Computed values

HfAgGe (I4/mmm)
functional: r²SCAN
mean Bader basin volume (Hf): 15.2 Å³
mean Bader basin volume (Ag): 17.2 Å³
mean Bader basin volume (Ge): 21.7 Å³

trigonal HgMg3STe3 (P3m1, no. 156)
functional: LDA
volume: 30.3 Å³ per atom

monoclinic AlBN2 (Pc, no. 7), +1.5% uniaxial strain along [001]
functional: rev-vdW-DF2
calculated smallest direct gap: 3.160 eV

monoclinic K3Cd2SbO6 (C2/m, no. 12), substitutional Si on the Sb site
functional: r2SCAN with HSE06 band edges
remark: further charges may be stable
emission width at 300 K (electron capture at charge 0): 0.62 eV

trigonal MgLaAgP2 (P3m1, no. 156)
functional: PET-OMAD-S (machine-learned potential)
bulk modulus: 75 GPa

LiNd2IrO6 (P21/c)
functional: r²SCAN
remark: 4f levels left out
calculated band gap: 0.34 eV

monoclinic RuIrS4 (P2_1/c, no. 14)
functional: r²SCAN
volume: 15.2 Å³ per atom

tetragonal Sn4GeSe5 (I4, no. 79), holes
functional: HSE06 + spin-orbit coupling
Seebeck coefficient at 300 K (doping 1e+18 per cm³): 418 μV/K
Seebeck coefficient at 300 K (doping 1e+19 per cm³): 226 μV/K
Seebeck coefficient at 300 K (doping 1e+20 per cm³): 86 μV/K
Seebeck coefficient at 300 K (doping 1e+21 per cm³): 39 μV/K

rhombohedral La2MnIr3 (R-3m, no. 166)
functional: r²SCAN
largest spin moment within a sphere: 3.61 μB

tetragonal AgB2O4 (I-42d, no. 122)
functional: r²SCAN
vibrational free energy (50 K): 110 meV/atom
vibrational free energy (100 K): 109 meV/atom
vibrational free energy (200 K): 104 meV/atom
vibrational free energy (298 K): 94 meV/atom
vibrational free energy (600 K): 37 meV/atom
vibrational free energy (1000 K): -88 meV/atom

monoclinic Zr20Si13 (P2/m, no. 10)
functional: r²SCAN
plasma frequency: 2.27 eV
rms Fermi velocity: 2.81 ×10⁵ m/s
resistivity times mean free path: 29.0 ×10⁻¹⁶ Ω m²
lowest plasma frequency: 1.78 eV
highest plasma frequency: 3.02 eV
resistivity times mean free path along best axis: 18.7 ×10⁻¹⁶ Ω m²

orthorhombic Zr3Fe (Immm, no. 71)
functional: r²SCAN
largest spin moment within a sphere: 1.69 μB

BaLa2In2S7 (Pbam)
functional: r2SCAN + spin-orbit coupling
undoped Seebeck coefficient with scattering by density of states (900 K): -965 μV/K

monoclinic Ca2Ag3TaO6 (C2/m, no. 12)
functional: r²SCAN
bulk over shear modulus: 3.28
longitudinal sound speed: 4.86 km/s
transverse sound speed: 2.26 km/s
mean sound speed: 2.55 km/s
Debye temperature: 306 K
minimum lattice thermal conductivity: 0.85 W/(m K)

cubic Ca2Ta2O7 (Fd-3m, no. 227)
functional: HSE06
mean electron effective mass: 0.69 electron masses

AgI(110)/HgCdTe2(112) [zincblende (110)] stack, lattice match 3
functional: HSE06
remark: not checked against measurements
valence offset (film less substrate): -0.35 eV
conduction offset (film less substrate): 1.47 eV

orthorhombic DySBr (Pmmn, no. 59), electrons
functional: HSE06
highest power factor over relaxation time (300 K): 21 ×10¹⁰ W/(m K² s)
highest power factor over relaxation time (600 K): 57 ×10¹⁰ W/(m K² s)
highest power factor over relaxation time (900 K): 88 ×10¹⁰ W/(m K² s)

tetragonal Zr2Ru5SiB2 (P4/mbm, no. 127)
functional: r²SCAN
colour CIELAB (L*): 75
colour CIELAB (a*): 0.00
colour CIELAB (b*): 0.00
colour CIELAB (C*): 1

crystalline MoAlN2 on an a-Al2O3 substrate, with 2 interfacial O atoms per nm²
functional: r2SCAN with HSE06 band edges
remark: a learned potential made the glass; doubtful
hole barrier: 4.167 eV

monoclinic LiClO4·H2O (C2/c, no. 15)
functional: r²SCAN
rms displacement along one axis at 298 K (Li): 0.155 Å
rms displacement along one axis at 298 K (H): 0.215 Å
rms displacement along one axis at 298 K (Cl): 0.118 Å
rms displacement along one axis at 298 K (O): 0.150 Å

face-centered cubic Ar
functional: HLE17
calculated band gap: 10.55 eV
experimental value: band gap 14.16 eV (solid)

monoclinic Ca3YMn3O3(BO3)4 (Pm, no. 6)
functional: r2SCAN+U
formation energy: -2.88 eV per atom

trigonal Rb2LiRuCl6 (P-3m1, no. 164)
functional: r2SCAN+rVV10 shifted to the HSE06 gap
refractive index at 589 nm (across c): 1.97
refractive index at 589 nm (along c): 1.88

SrIrSn (C2/m)
functional: r²SCAN
states at Fermi level with spin-orbit coupling: 0.40 per eV per atom